Sc2ZrZn (P4/mmm), neutral Zn vacancy, 32-atom cell, from the pure elements; DFT (PBEsol); formation energy E_f 1.6 eV
As₂STe₂ (R3̄m, #166), neutral V_Te defect, Te-rich chemical potentials; r2SCAN+rVV10; formation energy E_f 1.1 eV
B₂BaBe₂F₂O₆Zn (P3̄, #147), neutral V_F defect, 42-atom supercell, elemental reference states; DFT (r2SCAN); formation energy E_f 6.9 eV
Ba₂S₄Si (P2₁/m, #11), neutral V_S defect (site 1 of 3), 28-atom supercell, elemental reference states; r2SCAN+D3(BJ)-ATM; formation energy E_f 3.4 eV
AgGaSe₃Zn (Cm, #8), neutral Se_Ag defect, 36-atom supercell, elemental reference states; hybrid DFT (HSE06) (remark: doubtful: it includes the strain energy of another functional's geometry); formation energy E_f 2.3 eV
FeO₅Ti₂ (Cmcm, #63), neutral V_Ti defect, Ti-rich chemical potentials; r2SCAN+U; formation energy E_f 7.3 eV
Al₃Ga₄Sb₇ (R3, #146), neutral Cuᵢ defect, 28-atom supercell, elemental reference states; hybrid DFT (HSE06) (remark: doubtful: it includes the strain energy of another functional's geometry); formation energy E_f 1.8 eV
Mg₂P₂Se₆ (R3̄, #148), neutral V_Se defect, Se-rich chemical potentials; r2SCAN+rVV10; formation energy E_f 1.3 eV
Al₅In₂Sb₇ (I4̄m2, #119), neutral Cuᵢ defect, 28-atom supercell, elemental reference states; r2SCAN+D3(BJ) (remark: doubtful: it includes the strain energy of another functional's geometry); formation energy E_f 1.6 eV
Al₂As₅In₄Sb (P3m1, #156), neutral Sbᵢ defect, 36-atom supercell, elemental reference states; vdW-DF2 (remark: doubtful: it includes the strain energy of another functional's geometry); formation energy E_f 2.7 eV
ScAgPtO4 (Imma), neutral Ag vacancy, 28-atom cell, from the pure elements; DFT (PBEsol); formation energy E_f 0.7 eV
Cd6HgTe7 (R3m), neutral Te vacancy (site 3 of 7), 42-atom cell, from the pure elements; DFT (PBEsol); formation energy E_f 2.5 eV
vacancy-ordered double perovskite Cl₆Cs₂Te (Fm3̄m, #225), neutral V_Cl defect, 36-atom supercell, elemental reference states; SevenNet-l3i5+D3(BJ) (machine-learned potential); formation energy E_f 1.6 eV
PbPdO2 (Imma), neutral Pd vacancy, 32-atom cell, from the pure elements; SevenNet-0 (machine-learned potential); formation energy E_f 1.2 eV
HfNi₂Si₃Ti₂ (Pm, #6), neutral V_Ni defect (3-fold site), 32-atom supercell, elemental reference states; BEEF-vdW (remark: doubtful: it includes the strain energy of another functional's geometry); formation energy E_f 0.9 eV
SnGe5Si8 (R3m), neutral Si vacancy (site 8 of 8), 42-atom cell, from the pure elements; optB88-vdW (remark: doubtful: it includes the strain energy of another functional's geometry); formation energy E_f 2.9 eV
AgGaMg₂S₄ (I4̄2m, #121), neutral V_Ga defect, Ga-rich chemical potentials; DFT (r2SCAN); formation energy E_f 5.4 eV
Al₄As₅In₄P₃ (Cm, #8), neutral As_P defect (next to 3 Al and 1 In), 32-atom supercell, elemental reference states; vdW-DF3-opt2 (remark: doubtful: it includes the strain energy of another functional's geometry); formation energy E_f 0.2 eV
B₂CaO₆Ti (R3̄, #148), neutral V_O defect, O-rich chemical potentials; hybrid DFT (HSE06); formation energy E_f 6.3 eV
BiInTi₆ (Pm3̄, #200), neutral Ti_In defect, 32-atom supercell, elemental reference states; BEEF-vdW (remark: doubtful: it includes the strain energy of another functional's geometry); formation energy E_f 0.1 eV
AlCuZr (P6̄m2, #187), neutral Cu_Al defect, 36-atom supercell, elemental reference states; PET-MAD-S 1.6 (machine-learned potential); formation energy E_f 0.9 eV
Al₅CoNb (P4/mmm, #123), neutral V_Co defect, 28-atom supercell, elemental reference states; MACE-MPA-0 (machine-learned potential); formation energy E_f 2.0 eV
BLaPt₂ (P6₂22, #180), neutral V_B defect, B-rich chemical potentials; DFT (r2SCAN); formation energy E_f 1.3 eV
Cd2SiO4 (Pnma), neutral Cd vacancy, Cd-rich; DFT (r2SCAN); formation energy E_f 5.5 eV